Simulation summary

With DFT (PBEsol), we obtain for Nb4Te5S in Cm, #8 a cell volume of 479.6 Å³ and a number of formula units Z of 2.
Calculations on SnO in Pmn2_1, #31 with r²SCAN+D3(BJ) yield a cell volume (4 atoms) of 76.80 Å³.
Calculations on GeC2O6 in C222, #21 with SevenNet-0 (machine-learned potential) yield a cell volume of 193.1 Å³ and a number of formula units Z of 2.
With r²SCAN+rVV10, we obtain for PtSnSe in Pmn2_1, #31 a cell volume (6 atoms) of 129.4 Å³.
Calculations on LaTlS2 in R3m, #160 with SCAN0 yield a cell volume (hexagonal axes, 12 atoms) of 353.3 Å³.
Calculations on Hf3Zr2Si4 in P4_12_12, #92 with DFT (r2SCAN) yield a cell volume of 646.6 Å³ and a number of atoms in the cell of 36.
Calculations on W2IrPt in Cmmm, #65 with DFT (r2SCAN) yield a cell volume of 120.5 Å³ and a number of formula units Z of 2.
Calculations on Co2Rh3Pt2 in C2/m, #12 with hybrid DFT (HSE06) yield a cell volume (14 atoms) of 196.2 Å³.